At the r²SCAN+rVV10 level, amorphous 78.6In2O3-21.4SnO2 (mol%) (remark: a learned potential made the glass) shows a material density of 6.80 g/cm³.

At the GGA-PBEsol level, Y4Se3S2 in C2/m shows a D_calc of 4.92 g/cm³, a formation energy with respect to competing phases of 37 meV/atom and a D(EF) of 0.35 per eV per atom.

According to r²SCAN, RuAl2Sn4 in Cmcm has a D_calc of 6.87 g/cm³, a formation energy with respect to competing phases of 371 meV/atom, a cohesive energy per atom of 3.75 eV per atom and a D(EF) of 0.38 per eV per atom.

According to r²SCAN, CsCl-type LuIr has a D_calc of 16.43 g/cm³, a formation energy with respect to competing phases of -99 meV/atom, a cohesive energy per atom of 6.74 eV per atom and a D(EF) of 0.31 per eV per atom.